According to the Boltzmann equation for a metal (r2SCAN, scaled by Ziman's formula, with PBEsol's spin-orbit correction), MoTa (#221) has a r2SCAN Ziman electron-phonon resistivity at 77 K, SOC-corrected where applicable of 0.61 μΩ cm.

At the MS2 level, Zn$_{5}$Se$_{2}$Te$_{3}$ (#119) shows a calculated bandgap of 1.4 eV.

According to DFT-r2SCAN, Al$_{3}$Au$_{4}$Sc (#166) has an absorption cross section per particle volume (C$_{abs}$/V) for a small sphere immersed in water, 400 to 700 nm of 15 μm²/μm³ and an absorption cross section per particle volume (C$_{abs}$/V) for a small sphere immersed in water, 700 to 1350 nm of 3.9 μm²/μm³.

According to DFT-r2SCAN, Sc2GaSi2 (P4/mbm) has a Si 3p orbital occupancy per atom of 3.0 and a barycentre of the filled part of the Si 3p band referenced to the Fermi energy of -3.81 eV.

According to DFT-r2SCAN, 2H-AlAuO$_{2}$(10$\bar{1}$1) (terminated by O over Au (out of AuO) and Al) has a work function Φ of 5.6 eV.

According to DFT-r2SCAN, Mn$_{3}$Sr/a-HfO$_{2}$ (remark: a learned potential made the glass; this method failed a lab check: effective work function on HfO₂) has an EWF of 3.24 eV.

According to r2SCAN with HSE06 band edges, O vacancy in Ti3SnO7 (P21/m) (site 2e at 0.34 0.25 0.45, in the growth that favours it most) (remark: further charges may be stable; By its imaginary polar vibration the perfect crystal would distort at 0 K, and these numbers are for the undistorted form) has a midgap formation energy of 0.27 eV.

At the SG4 level, AlP (P42/mnm) (+3% biaxial strain in the (100) plane) shows a lowest ω$_{opt}$(Γ) (< 0 if imaginary) of 56.00 cm⁻¹.

According to DFT-r2SCAN, AlB$_{8}$ (#12) has a magnetic moment per atom of 0.0 Bohr magnetons per atom.

At the r2SCAN+rVV10 with HSE06 band edges level, the RuAl(110)/LaOBr(001) (matlockite type) interface shows an n-type SBH of 1.45 eV.

At the DFT-r2SCAN level, LaZrZn2 (P4/mmm) shows an absorption cross section per particle volume (C$_{abs}$/V) for a small sphere immersed in water, 400 to 700 nm of 14 μm²/μm³ and an absorption cross section per particle volume (C$_{abs}$/V) for a small sphere immersed in water, 700 to 1350 nm of 4.9 μm²/μm³.

At the DFT-HSE06 level, a Mg-on-Cu substitution next to a Na-on-Cu substitution in cuprite Cu$_{2}$O (remark: the host may rearrange around Mg_Cu–Na_Cu(-1); the host may rearrange around Mg_Cu(-1)) shows an E$_{b}$ (Mg$_\text{Cu}^{-1}$ + Na$_\text{Cu}^{0}$ ⇌ (Mg$_\text{Cu}$-Na$_\text{Cu}$)$^{-1}$, energy released on pairing) of 0.73 eV.

At the HSE06 with r2SCAN's spin-orbit shift level, the phosphorene/HfS$_{2}$ vdW heterojunction shows a calculated E$_{g}$(HfS$_{2}$) of 2.01 eV and a calculated E$_{g}$(phosphorene) of 1.55 eV.

According to DFT-HSE06, Li$_{2}$GeSe$_{3}$ (#36) has a calculated minimum direct energy gap of 1.50 eV and a calculated band-gap energy (incl. SOC) of 1.45 eV.

At the r2SCAN+rVV10 level, Ga$_{3}$Cu$_{3}$Te$_{4}$Se$_{2}$ (#9) shows a modulus of rigidity of 29.2 GPa, a Young's modulus of elasticity of 75.7 GPa, a Poisson's ratio (μ) of 0.30, a crystal density of 5.90 g/cc, a bulk modulus of 61.8 GPa and an A^U of 0.75.

According to PET-OMAD-S (machine-learned potential), SnHf$_{2}$Sb$_{3}$ (#115) (+2.25% biaxial strain parallel to (100)) (remark: without LO-TO splitting) has a highest Γ-point phonon frequency of 195 cm⁻¹.